DFT results

Sr6GaRu2O12 (space group C2/m) | r²SCAN | heat capacity at 50 K and constant volume: 84 J/(mol K) | heat capacity at 100 K and constant volume: 218 J/(mol K) | heat capacity at 200 K and constant volume: 370 J/(mol K) | heat capacity at 298 K and constant volume: 437 J/(mol K) | heat capacity at 600 K and constant volume: 498 J/(mol K) | heat capacity at 1000 K and constant volume: 514 J/(mol K)
gallium triiodide (GaI3) (space group P21/c) | r2SCAN+rVV10 | heat capacity at 50 K and constant volume: 60.8 J/(mol K) | heat capacity at 100 K and constant volume: 81.6 J/(mol K) | heat capacity at 200 K and constant volume: 93.6 J/(mol K) | heat capacity at 298 K and constant volume: 96.8 J/(mol K) | heat capacity at 600 K and constant volume: 99.2 J/(mol K) | heat capacity at 1000 K and constant volume: 99.6 J/(mol K); vs expt.: GaI3 (phase not stated): heat capacity 100 J/(mol K) (298 K)
BaCa2Sb2 (space group P-3m1) | r2SCAN+rVV10 | heat capacity at 50 K and constant volume: 58.5 J/(mol K) | heat capacity at 100 K and constant volume: 97.0 J/(mol K) | heat capacity at 200 K and constant volume: 116.5 J/(mol K) | heat capacity at 298 K and constant volume: 121.0 J/(mol K) | heat capacity at 600 K and constant volume: 123.5 J/(mol K) | heat capacity at 1000 K and constant volume: 124.5 J/(mol K)
Co2MnS4 (space group Fd-3m) | r²SCAN | heat capacity at 50 K and constant volume: 17.5 J/(mol K) | heat capacity at 100 K and constant volume: 65.1 J/(mol K) | heat capacity at 200 K and constant volume: 128.1 J/(mol K) | heat capacity at 298 K and constant volume: 150.5 J/(mol K) | heat capacity at 600 K and constant volume: 168.0 J/(mol K) | heat capacity at 1000 K and constant volume: 172.2 J/(mol K)
Bi3Se4Br (space group C2/m) | r2SCAN+rVV10 | heat capacity at 50 K and constant volume: 104.8 J/(mol K) | heat capacity at 100 K and constant volume: 161.6 J/(mol K) | heat capacity at 200 K and constant volume: 188.0 J/(mol K) | heat capacity at 298 K and constant volume: 194.4 J/(mol K) | heat capacity at 600 K and constant volume: 198.4 J/(mol K) | heat capacity at 1000 K and constant volume: 199.2 J/(mol K)
Ca2HfMoO6 (space group P21/c) | r2SCAN+U | heat capacity at 50 K and constant volume: 26 J/(mol K) | heat capacity at 100 K and constant volume: 83 J/(mol K) | heat capacity at 200 K and constant volume: 161 J/(mol K) | heat capacity at 298 K and constant volume: 198 J/(mol K) | heat capacity at 600 K and constant volume: 234 J/(mol K) | heat capacity at 1000 K and constant volume: 243 J/(mol K)
Ta2Se (space group P4/nmm) | r2SCAN+rVV10 | heat capacity at 50 K and constant volume: 23.7 J/(mol K) | heat capacity at 100 K and constant volume: 52.2 J/(mol K) | heat capacity at 200 K and constant volume: 67.8 J/(mol K) | heat capacity at 298 K and constant volume: 71.7 J/(mol K) | heat capacity at 600 K and constant volume: 74.1 J/(mol K) | heat capacity at 1000 K and constant volume: 74.4 J/(mol K)
LaSeO3F (space group P21/m) | r²SCAN | heat capacity at 50 K and constant volume: 38.4 J/(mol K) | heat capacity at 100 K and constant volume: 71.4 J/(mol K) | heat capacity at 200 K and constant volume: 104.4 J/(mol K) | heat capacity at 298 K and constant volume: 121.2 J/(mol K) | heat capacity at 600 K and constant volume: 140.4 J/(mol K) | heat capacity at 1000 K and constant volume: 145.8 J/(mol K)
AgCu4Gd (space group F-43m) | r²SCAN | heat capacity at 50 K and constant volume: 53.4 J/(mol K) | heat capacity at 100 K and constant volume: 108.0 J/(mol K) | heat capacity at 200 K and constant volume: 136.8 J/(mol K) | heat capacity at 298 K and constant volume: 143.4 J/(mol K) | heat capacity at 600 K and constant volume: 148.2 J/(mol K) | heat capacity at 1000 K and constant volume: 149.4 J/(mol K)
NiLa2Ba2Te2O12 (space group R-3) | r2SCAN+U | heat capacity at 50 K and constant volume: 78 J/(mol K) | heat capacity at 100 K and constant volume: 179 J/(mol K) | heat capacity at 200 K and constant volume: 308 J/(mol K) | heat capacity at 298 K and constant volume: 376 J/(mol K) | heat capacity at 600 K and constant volume: 443 J/(mol K) | heat capacity at 1000 K and constant volume: 462 J/(mol K)
TaCuO3 (space group C2/m) | r²SCAN | heat capacity at 50 K and constant volume: 23.0 J/(mol K) | heat capacity at 100 K and constant volume: 48.5 J/(mol K) | heat capacity at 200 K and constant volume: 79.5 J/(mol K) | heat capacity at 298 K and constant volume: 96.5 J/(mol K) | heat capacity at 600 K and constant volume: 115.5 J/(mol K) | heat capacity at 1000 K and constant volume: 121.0 J/(mol K)
double perovskite ReLa2LiO6 | r²SCAN | heat capacity at 50 K and constant volume: 39 J/(mol K) | heat capacity at 100 K and constant volume: 92 J/(mol K) | heat capacity at 200 K and constant volume: 165 J/(mol K) | heat capacity at 298 K and constant volume: 201 J/(mol K) | heat capacity at 600 K and constant volume: 235 J/(mol K) | heat capacity at 1000 K and constant volume: 244 J/(mol K)
CaMnTiP3O12 (space group Cc) | r2SCAN+U | heat capacity at 50 K and constant volume: 45 J/(mol K) | heat capacity at 100 K and constant volume: 121 J/(mol K) | heat capacity at 200 K and constant volume: 229 J/(mol K) | heat capacity at 298 K and constant volume: 295 J/(mol K) | heat capacity at 600 K and constant volume: 389 J/(mol K) | heat capacity at 1000 K and constant volume: 425 J/(mol K)
BaSrCu2S2F2 (space group P4mm) | r²SCAN | heat capacity at 50 K and constant volume: 64.8 J/(mol K) | heat capacity at 100 K and constant volume: 124.8 J/(mol K) | heat capacity at 200 K and constant volume: 172.8 J/(mol K) | heat capacity at 298 K and constant volume: 186.4 J/(mol K) | heat capacity at 600 K and constant volume: 196.0 J/(mol K) | heat capacity at 1000 K and constant volume: 198.4 J/(mol K)
strontium azide (Sr(N3)2) (space group Fddd) | r²SCAN | heat capacity at 50 K and constant volume: 29.4 J/(mol K) | heat capacity at 100 K and constant volume: 69.3 J/(mol K) | heat capacity at 200 K and constant volume: 102.2 J/(mol K) | heat capacity at 298 K and constant volume: 118.3 J/(mol K) | heat capacity at 600 K and constant volume: 143.5 J/(mol K) | heat capacity at 1000 K and constant volume: 158.2 J/(mol K)
olivine FePO4 (space group Pnma) | r2SCAN+U | heat capacity at 50 K and constant volume: 9.6 J/(mol K) | heat capacity at 100 K and constant volume: 35.4 J/(mol K) | heat capacity at 200 K and constant volume: 74.4 J/(mol K) | heat capacity at 298 K and constant volume: 97.2 J/(mol K) | heat capacity at 600 K and constant volume: 129.6 J/(mol K) | heat capacity at 1000 K and constant volume: 141.6 J/(mol K)